Simulation summary

When CdMn₂O₄Zn in No. 121 is calculated with PET-OMat-S (machine-learned potential) (remark: not the ground state), the volume of the conventional unit cell is 229.3 Å³ and the number of formula units Z is 2.

When IrNiO₆Sb in No. 102 is calculated with r²SCAN+U, the unit cell volume is 195.3 Å³ and the number of atoms in the cell is 18.

When RuRh2Pt in P4/mmm is calculated with MACE-MPA-0 (machine-learned potential), the volume of the unit cell (4 atoms) is 57.63 Å³ and the volume per atom is 14.41 Å³.

When BiISr₂ in No. 166 is calculated with DFT-PBEsol, the cell volume (hexagonal axes) is 472.5 Å³ and the number of atoms in the cell is 12.